crystal, symmetry, method, result
rhombohedral Sb₂Se₃, #166, PBE+D3(BJ), "conventional cell volume (hexagonal axes, Z = 3) 394.0 Å³"
Zr₂NiIr₃Si₄, #115, r²SCAN, unit cell volume 152.6 Å³; number of formula units Z 1; volume per atom 15.26 Å³
Be₃₅ReO₃₆, #8, r²SCAN, cell volume V 1015 Å³; number of formula units Z 2
TbHf4N6, Cmcm, r²SCAN, cell volume (Z = 4) 546.9 Å³; volume per atom 12.43 Å³
AgGaTe₂, #122, r²SCAN, cell volume V 488.2 Å³; number of atoms in the cell 16
CuIn2AsS2, I-4m2, MACE-MPA-0+D3(BJ) (machine-learned potential), unit cell volume 282.9 Å³; number of formula units Z 2
ZrMoZn, R-3m, r²SCAN, "conventional cell volume (hexagonal axes, 54 atoms) 948.2 Å³"
Nb10FeCo, I4/mmm, r2SCAN+rVV10, cell volume (Z = 2) 402.8 Å³
MgY₄ScIr₂, #166, GGA-PBE, "cell volume (hexagonal axes, Z = 3) 546.9 Å³"
MgV2Se4, Cm, r2SCAN+rVV10, volume of the conventional unit cell 282.2 Å³; number of atoms in the cell 14
HfZrTaNb₂N₅, #44, GGA-PBE, volume of the conventional unit cell (20 atoms) 224.7 Å³
Pd₅Ag₃, #38, PET-OMAD-S (machine-learned potential), unit cell volume (16 atoms) 243.9 Å³
HfSnO₄, #82, GGA-PBE, unit cell volume 356.0 Å³; number of atoms in the cell 12; volume per atom 29.66 Å³
rock-salt TlBr, Fm-3m, vdW-DF-cx, cell volume V (8 atoms) 286.3 Å³; volume per atom 35.79 Å³
LaBi, Fm-3m, PET-OMAD-S (machine-learned potential), unit cell volume 286.4 Å³; number of atoms in the cell 8
Li₄OI₂, #139, r²SCAN, cell volume V 262.9 Å³; number of atoms in the cell 14; volume per atom 18.78 Å³
Zn₂SSe, #156, MACE-MPA-0+D3(BJ) (machine-learned potential), unit cell volume 84.75 Å³; number of atoms in the cell 4
BaAgGa₆, #123, r²SCAN, conventional cell volume (8 atoms) 168.3 Å³; volume per atom 21.03 Å³
NbRu₂Ge, #225, rev-vdW-DF2, volume of the unit cell (Z = 4) 239.7 Å³; volume per atom 14.98 Å³
HgZnTe₂, #156, GGA-PBEsol, unit-cell volume 124.8 Å³; number of formula units Z 1
CeRhSb, Pnma, r²SCAN, unit cell volume 270.7 Å³; number of atoms in the cell 12
GeSiCSn, #156, SevenNet-l3i5 (machine-learned potential), unit cell volume 74.06 Å³; number of formula units Z 1; volume per atom 18.52 Å³
Hf₄NiCu, #123, HSE06, unit cell volume (6 atoms) 110.7 Å³
HfTaNbAl9, Fmm2, GAM, unit cell volume (Z = 4) 761.1 Å³